Computed values

When Y$_{3}$As$_{2}$PO$_{12}$ in C222 is calculated with MACE-MPA-0 (machine-learned potential) (remark: doubtful: the cell and its end members may not have kept one structure), the energy of mixing from YPO4 and YAsO4 in the P6222 structure is 2.126 meV/atom.